Sc2IrCd [No. 123] by r2SCAN -> spin polarisation of the current, negative for the minority spin 0.00 %, lowest plasma frequency of any direction 3.56 eV, highest plasma frequency of any direction 5.07 eV, resistivity times mean free path 15.0 10⁻¹⁶ Ω m², resistivity times mean free path, along the best axis 11.0 10⁻¹⁶ Ω m², resistivity times mean free path, along the worst axis 21.7 10⁻¹⁶ Ω m²
HfSe [No. 187] by r2SCAN -> spin polarisation of the current, negative for the minority spin 0.00 %, lowest plasma frequency of any direction 0.88 eV, highest plasma frequency of any direction 1.18 eV, resistivity times mean free path 208.4 10⁻¹⁶ Ω m², resistivity times mean free path, along the best axis 178.1 10⁻¹⁶ Ω m², resistivity times mean free path, along the worst axis 227.7 10⁻¹⁶ Ω m²